DFT results

Crystal  Space group  Case  Theory  Remark  Defect formation energy [eV]
MgHgZn2Te4  P3m1, #156  point defect Hg_Mg⁰, 32-atom cell, from the pure elements  r2SCAN  -  1.75
KSb(PO4)2  R-3, #148  point defect Va_O⁰, site 18f at 0.02 0.38 0.88, O-rich  r2SCAN  -  3.71
Ga2Al4O9  P-3c1, #165  point defect Va_O⁰, O-rich  r2SCAN  -  6.15
ZrCu9In2  R-3m, #166  point defect In_Cu⁰ (site 3 of 3), 36-atom cell, from the pure elements  MACE-MPA-0 (machine-learned potential)  -  0.55
Mg3Cd2ZnTe6  P-4m2, #115  point defect Zn_Mg⁰ (site 2 of 2), 48-atom cell, from the pure elements  MACE-MPA-0+D3(BJ) (machine-learned potential)  -  0.86
Bi2Sb2Se3Te3  C2/m, #12  point defect F_i⁰, 30-atom cell, from the pure elements  HSE06+D3(BJ)  doubtful: it includes the strain energy of another functional's geometry  -1.93
BeGePAs  I212121, #24  point defect Be_As⁰, 64-atom cell, from the pure elements  MACE-MPA-0 (machine-learned potential)  -  2.16
AlVO4  Pnc2, #30  point defect Al_V⁰, 24-atom cell, from the pure elements  r2SCAN  -  2.48
Cu2HgI4  P-42m, #111  point defect Va_I⁰, 28-atom cell, from the pure elements  PBEsol  -  1.74
YSc2Ru  P4/mmm, #123  point defect Va_Ru⁰, Ru-rich  r2SCAN  -  2.10
MgSc5Pt4  P4/mmm, #123  point defect Va_Sc⁰ (site 2 of 3), 40-atom cell, from the pure elements  r2SCAN  doubtful: a label or description may not fit the structure that was computed  1.91
MnWO4  Cmcm, #63  point defect Va_Mn⁰, 36-atom cell, from the pure elements  HSE06  not the ground state; doubtful: it includes the strain energy of another functional's geometry  5.06
Ca5MnSe6  C2/m, #12  point defect Se_i⁰, 36-atom cell, from the pure elements  HSE06  doubtful: it includes the strain energy of another functional's geometry  1.83
hexagonal Ge2Sb2Te5  P-3m1, #164  point defect Va_Te⁰, site 2d at 1/3 2/3 0.41, Te-rich  r2SCAN+rVV10  -  1.59
TaPd9Ga2  P4/mmm, #123  point defect Pd_Ga⁰, 48-atom cell, from the pure elements  r2SCAN+SOC  doubtful: it includes the strain energy of another functional's geometry  2.05
Y2RhPt5  Pbam, #55  point defect H_i⁰, 32-atom cell, from the pure elements  PET-MAD-S 1.6 (machine-learned potential)  -  0.01
K4Ho3BiTe8  R-3m  neutral Te vacancy, site 18h at 0.16 0.84 0.1, Te-rich  r2SCAN+rVV10  -  3.05
Ag5SnSe6  C2/m  neutral Se-on-Ag antisite (site 2 of 3), 36-atom cell, from the pure elements  HSE06  doubtful: it includes the strain energy of another functional's geometry  0.32
Sr2ScIr4Ge3  P-4m2, #115  point defect Sc_Ir⁰ (site 1 of 3), 30-atom cell, from the pure elements  HSE06  doubtful: it includes the strain energy of another functional's geometry  0.84
BiInS2  P-1, #2  point defect Va_In⁰, In-rich  r2SCAN  -  1.37
LaPdCd  P31m  neutral Cd vacancy, 27-atom cell, from the pure elements  HSE06  doubtful: it includes the strain energy of another functional's geometry  1.53
TlTmS2  R-3m  neutral Tl vacancy, Tl-rich  r2SCAN+rVV10  -  1.11
AuCu6In  P-6m2, #187  point defect Va_Cu⁰ (site 2 of 2), 24-atom cell, from the pure elements  PBEsol  -  0.80
Ca2Pt7CuP3  I-4m2, #119  point defect Va_Pt⁰ (site 2 of 4), 26-atom cell, from the pure elements  rev-vdW-DF2  doubtful: it includes the strain energy of another functional's geometry  1.56